Q: What does MACE-MPA-0 (machine-learned potential) give for a neutral molybdenum-on-niobium antisite defect in Mo5Nb2V5 (C2/m, #12) (36-atom supercell, elemental reference states)?
A: The formation energy is -0.22 eV.

Task: estimate the r²SCAN+D3(BJ)-ATM result for a neutral C interstitial in Ti10PdSb5 (C2) (32-atom cell, from the pure elements).
Answer: formation energy 1.07 eV

Q: What does r²SCAN give for a neutral indium vacancy in InN3Sc4 (P6_3/mmc, #194) (In-rich growth conditions)?
A: The formation energy is 2.24 eV.

Task: estimate the r²SCAN+SOC result for a neutral Ta-on-Ru antisite (next to 4 Nb, 6 Ru and 4 Ta) in Ta2Nb3Ru5 (P2/m) (30-atom cell, from the pure elements) (remark: doubtful: it includes the strain energy of another functional's geometry).
Answer: formation energy 1.58 eV